Computed values

melt-quenched amorphous Te₃₉Ge₃₃Se₂₈ was studied in r²SCAN with HSE06's shift (remark: a learned potential made the glass), where its n at 1550 nm equals 3.508.